Rh5Sn3 [Pbam]
functional: DFT-r2SCAN
density of states at the Fermi level: 0.69 per eV per atom

CaAu3Al2 [P6/mmm]
functional: PET-OMAD-S (machine-learned potential)
maximum zone-centre vibrational frequency of the computational cell: 347.1 cm^-1

YPt4Ga6 [P-6m2]
functional: DFT-r2SCAN
heat of formation: -0.81 eV atom⁻¹

CsMo3Se3 [P6_3/m], electrons
functional: HSE06 + SOC
peak τ-scaled power factor σS²/τ at 600 K: 9.8 ×10¹⁰ W/(m K² s)
peak τ-scaled power factor σS²/τ at 900 K: 9.8 ×10¹⁰ W/(m K² s)